Computed values

With WC, we obtain for Rb2HgSe (Fm-3m) (on the lattice of Cs2HgSe) a calculated direct band gap of 1.817 eV.
Calculations on SrLi$_{2}$GeS$_{2}$Se$_{2}$ (C2) with rev-vdW-DF2 yield a calculated direct band gap of 1.614 eV.
With evGW@r2SCAN, we obtain for LaY$_{2}$O$_{4}$I (P4/mmm) (on the lattice of LaBi2O4I) a calculated direct band gap of 3.751 eV.
Calculations on CaHfPb$_{2}$O$_{6}$ (F-43m) with HSE06 hybrid DFT yield a calculated direct band gap of 4.276 eV and a median energy of optical excitations of 8.302 eV.
Calculations on InAlSb2 (P-4m2) with DFT (PBEsol) yield a calculated direct band gap of 0.447 eV.
Calculations on C$_{3}$H$_{8}$ClNO$_{4}$ (P2$_{1}$/c) (at 4 GPa) with r2SCAN+D3(BJ)-ATM yield a calculated direct band gap of 7.166 eV.
With DFT-LDA, we obtain for KBaP (F-43m) (+2.4% biaxial strain in the (110) plane) a calculated direct band gap of 1.749 eV.
Calculations on Sr$_{3}$Al$_{3}$Si$_{2}$SbO$_{14}$ (P321) with DFT-LDA yield a calculated direct band gap of 4.159 eV.
Calculations on Ti$_{4}$Ni$_{4}$In$_{2}$SbAs (I-4) with r2SCAN+rVV10 yield a calculated direct band gap of 0.549 eV.
Calculations on Si5GeSn4 (I-4m2) (at 4 GPa) with PBEsol0+SOC yield a calculated direct band gap of 1.224 eV.
With DD-RSH-CAM, we obtain for CH$_{5}$NO$_{2}$ (Pc) (at 2 GPa) a calculated direct band gap of 9.689 eV.
Calculations on Sr2Mn2OTe2F2 (I4/mmm) (-1% uniaxial strain along [110]) with sX-LDA yield a calculated direct band gap of 2.744 eV and a largest on-site spin moment of 4.661 Bohr magnetons.
With HISS, we obtain for Lu$_{2}$C$_{3}$N$_{6}$ (R32) (+0.75% biaxial strain in the (10-10) plane) a calculated direct band gap of 5.572 eV.
With HISS+SOC, we obtain for SrCa$_{4}$CdS$_{6}$ (C2/m) (on the lattice of SrCa4CdSe6) a calculated direct band gap of 3.681 eV.
Calculations on CsBrF$_{2}$ (Pnnm) (at 8 GPa) with HSE06 hybrid DFT yield a calculated direct band gap of 5.060 eV.
With SOGGA, we obtain for BaCdBiF (P4/nmm) (on the lattice of BaMgBiF) a calculated direct band gap of 0.191 eV.
With r2SCAN meta-GGA, we obtain for CsInO$_{2}$ (R3m) a calculated direct band gap of 2.729 eV.
With HSE06 hybrid DFT, we obtain for CaAcGaO4 (I4mm) a calculated direct band gap of 5.144 eV.
With HISS, we obtain for 36H-SiC (P3m1) a calculated direct band gap of 4.550 eV. In the lab, SiC (3C, F-43m) shows a smallest direct gap of 6.0 eV (298 K).
With HSE06 hybrid DFT, we obtain for SrN$_{6}$ (P2$_{1}$/m) (+1% uniaxial strain along [100]) a calculated direct band gap of 5.193 eV and a median energy of optical excitations of 7.122 eV.
With M05-2X, we obtain for Al4Se4TeS (Pmm2) (-3% biaxial strain in the (100) plane) a calculated direct band gap of 5.447 eV.
With HSE06 hybrid DFT, we obtain for Cd$_{2}$HgSe$_{3}$ (Cc) a calculated direct band gap of 0.934 eV.
With DFT (PBEsol), we obtain for Ag2ZnSiO4 (Pc) (-3% biaxial strain in the (001) plane) a calculated direct band gap of 0.761 eV.
Calculations on CsRbK$_{2}$I$_{4}$ (P2/m) (at 2 GPa) with HSE06 hybrid DFT yield a calculated direct band gap of 5.145 eV.